First-principles data

[DFT (r2SCAN)] Ca₂AgSn₅ (space group I4̄2m): L* = 88, CIELAB a* = -1, CIELAB b* (+ yellow, − blue) = 1, chroma (C*_ab) = 1
[r2SCAN+rVV10] rutile-type IrO₂ (110)/tetragonal BaS₃ (001) stack: minimum interfacial distance = 2.28 Å, interface dipole (ID) = 0.659 eV
[DFT (r2SCAN)] K₂Re₃Se₆ (space group C2/c): occupation n_3p per K atom = 6.0, K 3p-band center vs. VBM (occupied states) = -14.27 eV, occupation n_5d per Re atom = 5.6, Re 5d-band center vs. VBM (occupied states) = -3.29 eV, occupation n_4p per Se atom = 4.5, Se 4p-band center vs. VBM (occupied states) = -3.00 eV
[DFT (r2SCAN)] orthorhombic Ag2SO4 (space group Fddd), (010) surface, ending in 2 O over Ag: outward shift δz of outer O atoms with respect to mid-slab = -0.01 Å
[DFT (PBEsol)] Pt₂AuGa₂ (space group P4/mbm), (1 0 0) surface, d_slab = 14.8 Å: specific surface energy = 1.49 J/m2
[r2SCAN+rVV10] La₆Bi₃AsTe₂ (space group C2/m): tellurium 5s band centre (filled states only, Fermi level at zero) = -12.08 eV, occupation n_5p per Te atom = 4.4, tellurium 5p band centre (filled states only, Fermi level at zero) = -3.87 eV
[DFT (r2SCAN)] perovskite CaRhO3 (space group Pnma): magnetization M = 0.20 μB per atom
[r2SCAN+rVV10] a-Hf₃₀.₃Sc₆.₇O₄₇.₉N₁₅.₁ (remark: a learned potential made the glass; this method failed its lab check; its conductivities tend to be low): harmonic (Allen-Feldman) thermal conductivity at 100 K = 0.402 W/mK, harmonic (Allen-Feldman) thermal conductivity at 150 K = 0.555 W/mK, harmonic (Allen-Feldman) thermal conductivity at 200 K = 0.672 W/mK, harmonic (Allen-Feldman) thermal conductivity at 250 K = 0.758 W/mK, harmonic (Allen-Feldman) thermal conductivity at 400 K = 0.897 W/mK, harmonic (Allen-Feldman) thermal conductivity at 500 K = 0.940 W/mK
[DFT (r2SCAN)] ω-titanium, neutral monovacancy, Wyckoff position 2d (1/3, 2/3, 0.5), Ti-rich conditions: unrelaxed formation energy E_f = 2.36 eV, change in net magnetic moment = 0.7 μ_B
[r2SCAN+U] CaMo₂O₄ (space group Pmmn): 1D u_rms(Ca) at 0 K = 0.048 Å, 1D u_rms(Mo) at 0 K = 0.033 Å, 1D u_rms(O) at 0 K = 0.053 Å
[DFT (PBEsol)] Ti₂TaAl₉ (space group P1̄), Cd atom occupying an Al lattice site (site 3 of 4), 1 of 18 replaced: D(E) averaged from about 0.4 eV below to about 0.4 eV above E_F = 0.406 states/eV per atom
[DFT (r2SCAN)] LaYCo₂Si₄ (space group Pm) (remark: metallic, and in good metals electrons carry most of the heat): bulk/shear modulus ratio = 1.69, longitudinal wave speed c_L = 6.27 km/s, transverse speed of sound = 3.61 km/s, average speed of sound = 4.00 km/s, Θ_D = 463 K, κ_ph,min = 1.1 W/mK